compound; symmetry; system; method; adsorption energy of whole H2 in r2SCAN [eV]
Bi₂MoO₁₀Te₂; C2/c, monoclinic; (100)-oriented surface; r2SCAN; -0.06
Nb₆K₂P₃S₆; P6₃/mcm, hexagonal; (0001)-oriented surface; r2SCAN; -0.10